We ran r²SCAN + spin-orbit coupling on monoclinic Ag2HgSiTeSe3 (Cm) (remark: The undoped crystal's own electrons and holes change the coefficient by 10 μV/K or more up to 10¹⁹ per cm³ at 600 K and up to 10²⁰ at 900 K, and the second set's often at heavier doping and lower temperature too. Those values, of which some even have their sign reversed, hang on the gap, and on giving electrons and holes the same relaxation time. r2SCAN usually makes a gap too narrow. HSE06 gives these bands a gap of 0.81 eV) and found that its σ/τ (undoped, 300 K) is 0.0039 ×10¹⁸ per Ω m s, its σ/τ (undoped, 600 K) is 0.23 ×10¹⁸ per Ω m s and its σ/τ (undoped, 900 K) is 1.1 ×10¹⁸ per Ω m s.
We ran r²SCAN + spin-orbit coupling on triclinic BiCuMo2O8 (P1) (remark: The undoped crystal's own electrons and holes change the coefficient by 10 μV/K or more up to 10¹⁸ per cm³ at 600 K and up to 10²⁰ at 900 K, and the second set's often at heavier doping and lower temperature too. Those values, of which some even have their sign reversed, hang on the gap, and on giving electrons and holes the same relaxation time. r2SCAN usually makes a gap too narrow. HSE06 gives these bands a gap of 1.65 eV; The holes are so heavy that they may hop rather than move in bands, which the calculation assumes) and found that its relaxation-time-normalized electrical conductivity of the undoped crystal along its most conductive axis at 600 K is 0.0046 ×10¹⁸ per Ω m s, its relaxation-time-normalized electrical conductivity of the undoped crystal along its most conductive axis at 900 K is 0.11 ×10¹⁸ per Ω m s, its second-largest eigenvalue of the σ/τ tensor at zero doping and 600 K is 0.0030 ×10¹⁸ per Ω m s, its second-largest eigenvalue of the σ/τ tensor at zero doping and 900 K is 0.072 ×10¹⁸ per Ω m s, its σ3/τ (undoped, 600 K) is 0.0015 ×10¹⁸ per Ω m s and its σ3/τ (undoped, 900 K) is 0.042 ×10¹⁸ per Ω m s.
We ran r²SCAN + spin-orbit coupling on AgHgVO4 (C2) and found that its σ/τ (undoped, 900 K) is 0.00035 ×10¹⁸ per Ω m s.
We ran r²SCAN + spin-orbit coupling on Ag3AsS4 (Pmn21) (remark: The undoped crystal's own electrons and holes change the coefficient by 10 μV/K or more up to 10¹⁹ per cm³ at 900 K, and the second set's often at heavier doping and lower temperature too. Those values hang on the gap, and on giving electrons and holes the same relaxation time. r2SCAN usually makes a gap too narrow. HSE06 gives these bands a gap of 1.56 eV) and found that its relaxation-time-normalized electrical conductivity of the undoped crystal parallel to the a axis at 600 K is 0.0021 ×10¹⁸ per Ω m s, its relaxation-time-normalized electrical conductivity of the undoped crystal parallel to the a axis at 900 K is 0.057 ×10¹⁸ per Ω m s, its intrinsic σ/τ along b at 600 K is 0.0018 ×10¹⁸ per Ω m s, its intrinsic σ/τ along b at 900 K is 0.047 ×10¹⁸ per Ω m s, its undoped electrical conductivity over relaxation time along the c axis at 600 K is 0.0014 ×10¹⁸ per Ω m s and its undoped electrical conductivity over relaxation time along the c axis at 900 K is 0.038 ×10¹⁸ per Ω m s.
We ran HSE06 + spin-orbit coupling on orthorhombic cobalt diantimonide and found that its σ/τ (undoped, 300 K) is 360 ×10¹⁸ per Ω m s, its σ/τ (undoped, 600 K) is 360 ×10¹⁸ per Ω m s and its σ/τ (undoped, 900 K) is 360 ×10¹⁸ per Ω m s.
We ran HSE06 + spin-orbit coupling on monoclinic PbS3 (P21/m) and found that its σ3/τ (undoped, 300 K) is 3.9e-06 ×10¹⁸ per Ω m s, its σ3/τ (undoped, 600 K) is 0.0031 ×10¹⁸ per Ω m s and its σ3/τ (undoped, 900 K) is 0.037 ×10¹⁸ per Ω m s.
We ran HSE06 + spin-orbit coupling on rhombohedral AgCoS2 (R-3m) and found that its σ/τ (undoped, 600 K) is 6e-05 ×10¹⁸ per Ω m s and its σ/τ (undoped, 900 K) is 0.0065 ×10¹⁸ per Ω m s.
We ran r²SCAN + spin-orbit coupling on monoclinic BaS2 (barium disulfide) (C2/c) and found that its σ/τ (undoped, 900 K) is 0.00025 ×10¹⁸ per Ω m s.
When BaIn (Cmcm) is calculated with HSE06 + spin-orbit coupling, the undoped electrical conductivity over relaxation time along the c axis at room temperature is 110 ×10¹⁸ per Ω m s, the undoped electrical conductivity over relaxation time along the c axis at 600 K is 110 ×10¹⁸ per Ω m s and the undoped electrical conductivity over relaxation time along the c axis at 900 K is 110 ×10¹⁸ per Ω m s.
We ran r²SCAN + spin-orbit coupling on Sr2GeN2 (Cmce) (remark: The undoped crystal's own electrons and holes change the coefficient by 10 μV/K or more up to 10²⁰ per cm³ at 300 K, up to 10²⁰ at 600 K and up to 10²⁰ at 900 K, and the second set's often at heavier doping and lower temperature too. Those values, of which some even have their sign reversed, hang on the overlap, and on giving electrons and holes the same relaxation time. r2SCAN can close a real gap. HSE06 gives these bands a gap of 0.01 eV) and found that its undoped electrical conductivity over relaxation time along the c axis at 600 K is 9.2 ×10¹⁸ per Ω m s and its undoped electrical conductivity over relaxation time along the c axis at 900 K is 11 ×10¹⁸ per Ω m s.
When SbSBr (Pnma) is calculated with r²SCAN + spin-orbit coupling, the σ/τ (undoped, 900 K) is 0.00011 ×10¹⁸ per Ω m s.
We ran r²SCAN + spin-orbit coupling on tetragonal Ag2AuAsS4 (I-4) (remark: The undoped crystal's own electrons and holes change the coefficient by 10 μV/K or more up to 10¹⁸ per cm³ at 300 K, up to 10¹⁹ at 600 K and up to 10²⁰ at 900 K, and the second set's often at heavier doping and lower temperature too. Those values, of which some even have their sign reversed, hang on the gap, and on giving electrons and holes the same relaxation time. r2SCAN usually makes a gap too narrow. HSE06 gives these bands a gap of 0.83 eV) and found that its σ/τ (undoped, 300 K) is 0.033 ×10¹⁸ per Ω m s, its σ/τ (undoped, 600 K) is 0.64 ×10¹⁸ per Ω m s and its σ/τ (undoped, 900 K) is 2.0 ×10¹⁸ per Ω m s.
We ran r²SCAN + spin-orbit coupling on RuSbAs (Pmn21) (remark: The undoped crystal's own electrons and holes change the coefficient by 10 μV/K or more up to 10¹⁹ per cm³ at 600 K and up to 10²⁰ at 900 K, and the second set's often at heavier doping and lower temperature too. Those values hang on the gap, and on giving electrons and holes the same relaxation time. r2SCAN usually makes a gap too narrow. HSE06 gives these bands a gap of 0.72 eV) and found that its relaxation-time-normalized electrical conductivity of the undoped crystal parallel to the a axis at room temperature is 0.0023 ×10¹⁸ per Ω m s, its relaxation-time-normalized electrical conductivity of the undoped crystal parallel to the a axis at 600 K is 0.29 ×10¹⁸ per Ω m s, its relaxation-time-normalized electrical conductivity of the undoped crystal parallel to the a axis at 900 K is 2.0 ×10¹⁸ per Ω m s, its intrinsic σ/τ along b at room temperature is 0.0026 ×10¹⁸ per Ω m s, its intrinsic σ/τ along b at 600 K is 0.32 ×10¹⁸ per Ω m s and its intrinsic σ/τ along b at 900 K is 2.1 ×10¹⁸ per Ω m s.
When half-Heusler HfRhSb is calculated with r²SCAN + spin-orbit coupling (remark: The undoped crystal's own electrons and holes change the coefficient by 10 μV/K or more up to 10¹⁸ per cm³ at 900 K, and the second set's often at heavier doping and lower temperature too. Those values hang on the gap, and on giving electrons and holes the same relaxation time. HSE06 gives these bands a gap of 1.44 eV), the σ/τ (undoped, 600 K) is 0.00013 ×10¹⁸ per Ω m s and the σ/τ (undoped, 900 K) is 0.012 ×10¹⁸ per Ω m s.
When triclinic K4PdP2S8 (P-1) is calculated with r²SCAN + spin-orbit coupling, the σ/τ (undoped, 900 K) is 4.6e-05 ×10¹⁸ per Ω m s.
When tetragonal ZnBeTe2 (P-4m2) is calculated with r²SCAN + spin-orbit coupling, the σ/τ (undoped, 900 K) is 5.3e-05 ×10¹⁸ per Ω m s.
We ran HSE06 + spin-orbit coupling on monoclinic ZnSnSbAs (Cc) and found that its σ/τ (undoped, 300 K) is 0.00011 ×10¹⁸ per Ω m s, its σ/τ (undoped, 600 K) is 0.025 ×10¹⁸ per Ω m s and its σ/τ (undoped, 900 K) is 0.20 ×10¹⁸ per Ω m s.
When hexagonal YMgTl (P-62m) is calculated with r²SCAN + spin-orbit coupling (remark: The undoped crystal's own electrons and holes change the coefficient by 10 μV/K or more up to 10²⁰ per cm³ at 300 K, up to 10²⁰ at 600 K and up to 10²¹ at 900 K, and the second set's often at heavier doping and lower temperature too. Those values, of which some even have their sign reversed, hang on the overlap, and on giving electrons and holes the same relaxation time. r2SCAN can close a real gap. HSE06 gives these bands no gap), the relaxation-time-normalized electrical conductivity of the undoped crystal parallel to the a axis at room temperature is 18 ×10¹⁸ per Ω m s, the relaxation-time-normalized electrical conductivity of the undoped crystal parallel to the a axis at 600 K is 20 ×10¹⁸ per Ω m s, the relaxation-time-normalized electrical conductivity of the undoped crystal parallel to the a axis at 900 K is 24 ×10¹⁸ per Ω m s, the undoped electrical conductivity over relaxation time along the c axis at room temperature is 49 ×10¹⁸ per Ω m s, the undoped electrical conductivity over relaxation time along the c axis at 600 K is 52 ×10¹⁸ per Ω m s and the undoped electrical conductivity over relaxation time along the c axis at 900 K is 60 ×10¹⁸ per Ω m s.
When rhombohedral BiAsSe3 (R3m) is calculated with r²SCAN + spin-orbit coupling (remark: The undoped crystal's own electrons and holes change the coefficient by 10 μV/K or more up to 10¹⁹ per cm³ at 600 K and up to 10²⁰ at 900 K, and the second set's often at heavier doping and lower temperature too. Those values, of which some even have their sign reversed, hang on the gap, and on giving electrons and holes the same relaxation time. r2SCAN usually makes a gap too narrow. HSE06 gives these bands a gap of 0.46 eV), the relaxation-time-normalized electrical conductivity of the undoped crystal parallel to the a axis at 600 K is 0.25 ×10¹⁸ per Ω m s, the relaxation-time-normalized electrical conductivity of the undoped crystal parallel to the a axis at 900 K is 1.4 ×10¹⁸ per Ω m s, the undoped electrical conductivity over relaxation time along the c axis at room temperature is 0.0016 ×10¹⁸ per Ω m s, the undoped electrical conductivity over relaxation time along the c axis at 600 K is 0.10 ×10¹⁸ per Ω m s and the undoped electrical conductivity over relaxation time along the c axis at 900 K is 0.51 ×10¹⁸ per Ω m s.
We ran HSE06 + spin-orbit coupling on Hg3CdS4 (I-42m) and found that its σ/τ (undoped, 600 K) is 0.0019 ×10¹⁸ per Ω m s and its σ/τ (undoped, 900 K) is 0.048 ×10¹⁸ per Ω m s.
We ran HSE06 + spin-orbit coupling on monoclinic RhSnTe (P21/c) and found that its σ3/τ (undoped, 300 K) is 6.6e-05 ×10¹⁸ per Ω m s, its σ3/τ (undoped, 600 K) is 0.044 ×10¹⁸ per Ω m s and its σ3/τ (undoped, 900 K) is 0.53 ×10¹⁸ per Ω m s.
When tetragonal Ag2InBSe4 (I-4) is calculated with HSE06 + spin-orbit coupling, the σ/τ (undoped, 900 K) is 0.00081 ×10¹⁸ per Ω m s.
We ran HSE06 + spin-orbit coupling on trigonal YGaI (P-3m1) and found that its relaxation-time-normalized electrical conductivity of the undoped crystal parallel to the a axis at room temperature is 27 ×10¹⁸ per Ω m s, its relaxation-time-normalized electrical conductivity of the undoped crystal parallel to the a axis at 600 K is 32 ×10¹⁸ per Ω m s, its relaxation-time-normalized electrical conductivity of the undoped crystal parallel to the a axis at 900 K is 39 ×10¹⁸ per Ω m s, its undoped electrical conductivity over relaxation time along the c axis at room temperature is 8.5 ×10¹⁸ per Ω m s, its undoped electrical conductivity over relaxation time along the c axis at 600 K is 8.2 ×10¹⁸ per Ω m s and its undoped electrical conductivity over relaxation time along the c axis at 900 K is 7.4 ×10¹⁸ per Ω m s.
When BiCuSe2 (Pnma) is calculated with r²SCAN + spin-orbit coupling (remark: The undoped crystal's own electrons and holes change the coefficient by 10 μV/K or more up to 10¹⁹ per cm³ at 600 K and up to 10²⁰ at 900 K, and the second set's often at heavier doping and lower temperature too. Those values, of which some even have their sign reversed, hang on the gap, and on giving electrons and holes the same relaxation time. r2SCAN usually makes a gap too narrow), the σ/τ (undoped, 300 K) is 0.0027 ×10¹⁸ per Ω m s, the σ/τ (undoped, 600 K) is 0.30 ×10¹⁸ per Ω m s and the σ/τ (undoped, 900 K) is 1.8 ×10¹⁸ per Ω m s.
When monoclinic Mg3Hf2TiN6 (C2/m) is calculated with r²SCAN + spin-orbit coupling (remark: The undoped crystal's own electrons and holes change the coefficient by 10 μV/K or more up to 10¹⁸ per cm³ at 900 K, and the second set's often at heavier doping and lower temperature too. Those values hang on the gap, and on giving electrons and holes the same relaxation time. r2SCAN usually makes a gap too narrow. HSE06 gives these bands a gap of 1.73 eV), the relaxation-time-normalized electrical conductivity of the undoped crystal along its most conductive axis at 600 K is 0.00027 ×10¹⁸ per Ω m s, the relaxation-time-normalized electrical conductivity of the undoped crystal along its most conductive axis at 900 K is 0.019 ×10¹⁸ per Ω m s, the second-largest eigenvalue of the σ/τ tensor at zero doping and 600 K is 0.00022 ×10¹⁸ per Ω m s, the second-largest eigenvalue of the σ/τ tensor at zero doping and 900 K is 0.015 ×10¹⁸ per Ω m s, the σ3/τ (undoped, 600 K) is 0.00015 ×10¹⁸ per Ω m s and the σ3/τ (undoped, 900 K) is 0.011 ×10¹⁸ per Ω m s.
When tetragonal BaPdF4 (I4/mcm) is calculated with r²SCAN + spin-orbit coupling (remark: The undoped crystal's own electrons and holes change the coefficient by 10 μV/K or more up to 10¹⁸ per cm³ at 900 K, and the second set's often at heavier doping and lower temperature too. Those values hang on the gap, and on giving electrons and holes the same relaxation time. r2SCAN usually makes a gap too narrow. HSE06 gives these bands a gap of 3.75 eV; The holes are so heavy that they may hop rather than move in bands, which the calculation assumes), the σ/τ (undoped, 900 K) is 0.00016 ×10¹⁸ per Ω m s.
When orthorhombic ordered Hg0.5Zn0.5S (Pmn21) is calculated with HSE06 + spin-orbit coupling, the σ/τ (undoped, 900 K) is 0.00062 ×10¹⁸ per Ω m s.
When monoclinic ordered CuInTe1.5S0.5 (C2) is calculated with r²SCAN + spin-orbit coupling (remark: The undoped crystal's own electrons and holes change the coefficient by 10 μV/K or more up to 10¹⁸ per cm³ at 600 K and up to 10¹⁹ at 900 K, and the second set's often at heavier doping and lower temperature too. Those values, of which some even have their sign reversed, hang on the gap, and on giving electrons and holes the same relaxation time. r2SCAN usually makes a gap too narrow. HSE06 gives these bands a gap of 0.85 eV), the σ/τ (undoped, 300 K) is 0.0016 ×10¹⁸ per Ω m s, the σ/τ (undoped, 600 K) is 0.11 ×10¹⁸ per Ω m s and the σ/τ (undoped, 900 K) is 0.57 ×10¹⁸ per Ω m s.
We ran r²SCAN + spin-orbit coupling on trigonal WSeS (tungsten sulfide selenide) (P-3m1) (remark: The undoped crystal's own electrons and holes change the coefficient by 10 μV/K or more up to 10¹⁸ per cm³ at 600 K and up to 10¹⁹ at 900 K, and the second set's often at heavier doping and lower temperature too. Those values hang on the gap, and on giving electrons and holes the same relaxation time. r2SCAN usually makes a gap too narrow. HSE06 gives these bands a gap of 0.96 eV) and found that its relaxation-time-normalized electrical conductivity of the undoped crystal parallel to the a axis at 600 K is 0.011 ×10¹⁸ per Ω m s and its relaxation-time-normalized electrical conductivity of the undoped crystal parallel to the a axis at 900 K is 0.18 ×10¹⁸ per Ω m s.
We ran r²SCAN + spin-orbit coupling on γ′-gallium(II) selenide and found that its relaxation-time-normalized electrical conductivity of the undoped crystal parallel to the a axis at 900 K is 0.0014 ×10¹⁸ per Ω m s and its undoped electrical conductivity over relaxation time along the c axis at 900 K is 0.0025 ×10¹⁸ per Ω m s.
When La3BiTe3 (R-3) is calculated with HSE06 + spin-orbit coupling, the σ/τ (undoped, 300 K) is 0.00013 ×10¹⁸ per Ω m s, the σ/τ (undoped, 600 K) is 0.043 ×10¹⁸ per Ω m s and the σ/τ (undoped, 900 K) is 0.37 ×10¹⁸ per Ω m s.
We ran r²SCAN + spin-orbit coupling on LaAgSnTe3 (P21/m) (remark: The undoped crystal's own electrons and holes change the coefficient by 10 μV/K or more up to 10¹⁸ per cm³ at 900 K, and the second set's often at heavier doping and lower temperature too. Those values hang on the gap, and on giving electrons and holes the same relaxation time. r2SCAN usually makes a gap too narrow. HSE06 gives these bands a gap of 1.11 eV) and found that its relaxation-time-normalized electrical conductivity of the undoped crystal along its most conductive axis at 600 K is 0.00094 ×10¹⁸ per Ω m s, its relaxation-time-normalized electrical conductivity of the undoped crystal along its most conductive axis at 900 K is 0.034 ×10¹⁸ per Ω m s, its second-largest eigenvalue of the σ/τ tensor at zero doping and 600 K is 0.00050 ×10¹⁸ per Ω m s, its second-largest eigenvalue of the σ/τ tensor at zero doping and 900 K is 0.018 ×10¹⁸ per Ω m s, its σ3/τ (undoped, 600 K) is 0.00025 ×10¹⁸ per Ω m s and its σ3/τ (undoped, 900 K) is 0.0098 ×10¹⁸ per Ω m s.